First-principles data

r2SCAN predicts that Li2BeC [P63/mmc] has a volume of the unit cell (8 atoms) of 66.48 Å³.